First-principles data

When orthorhombic CsIrNbO<sub>6</sub> (No. 74) is calculated with r2SCAN shifted to the HSE06 gap, the theoretical absorption onset energy minus bandgap is 0.03 eV, the photon energy at which the direct absorption coefficient reaches 10 μm⁻¹ is 1.92 eV, the direct contribution to the absorption coefficient at 589 nm is 21 per μm and the maximum theoretical PV efficiency for a 0.5-micrometer-thick absorber (direct absorption only) is 30.9 %. When orthorhombic Co<sub>2</sub>O<sub>3</sub>F (No. 64) is calculated with r2SCAN+U, the maximum sphere-projected spin moment is 2.84 μ_B and the energy of the lowest competing magnetic order relative to the lowest altermagnetic order is -69 meV per magnetic atom. We ran r2SCAN on monoclinic CuMgPuSe<sub>3</sub> (No. 11) and found that its average Cu Bader charge is 0.29 e, its average Mg Bader charge is 1.69 e, its average Pu Bader charge is 1.73 e and its average Se Bader charge is -1.23 e. We ran r2SCAN on the triclinic Bi<sub>4</sub>O<sub>7</sub>(100) surface (No. 2) (outermost layer a half layer of Bi<sub>2</sub>O<sub>2</sub>, subsurface BiO<sub>2</sub>, from the bulk band edges) and found that its CBM depth below vacuum is 3.5 eV.